First-principles data

We ran r²SCAN on La3SiN4F (Pnma) (at 600 K) and found that its median phonon mean free path for heat conduction is 9.8 nm, its median phonon group velocity (heat-carrying modes) is 2.7 km/s and its κ-weighted median phonon relaxation time is 3.1 ps.
We ran r2SCAN+rVV10 on orthorhombic Bi₅Ca₂Sn (Cmmm) and found that its electric field gradient (EFG) V_zz at calcium nuclei is -0.09 ×10²¹ V/m², its η_Q(Ca) is 0.02, its magnitude of the Ca quadrupole coupling constant is 0.087 MHz, its highest nuclear quadrupole resonance frequency of calcium is 0.019 MHz, its electric field gradient (EFG) V_zz at tin nuclei is 10.9 ×10²¹ V/m² and its η_Q(Sn) is 0.04.
When tetragonal Ba₂CuGa₇ (P4̄m2) is calculated with r²SCAN, the Ga 4p orbital occupancy per atom is 2.3 and the normalized first moment of the occupied Ga 4p projected density of states about E_F is -3.02 eV.
We ran r²SCAN on a hole trapped by its own lattice distortion in hexagonal diyttrium dioxide sulfide (remark: no self-trapped carrier was found) and found that its trapping energy is 0.00 eV.
We ran r2SCAN with HSE06 band edges on interstitial Li in Li3SbO4 (P2/c) and found that its number of unpaired electrons in the +1 charge state is 0.00 and its number of unpaired electrons in the 0 charge state is 1.
We ran r2SCAN with HSE06 band edges on a Cu interstitial in wurtzite-derived Mg₂N₃P and found that its number of unpaired electrons in the +2 charge state is 1, its number of unpaired electrons in the +1 charge state is 0.00, its number of unpaired electrons in the 0 charge state is 1 and its number of unpaired electrons in the -1 charge state is 0.00.
When a neutral H vacancy in monoclinic BrHNa₂O (P2₁/m) (30 atoms/cell) is calculated with PBEsol, the total magnetization of the cell is 1 Bohr magnetons and the largest local magnetic moment (spin contribution) is 0.847 Bohr magnetons.
We ran r²SCAN on tetragonal FrN₂Ta (I4̄2d) and found that its average electron effective mass is 0.54 m0.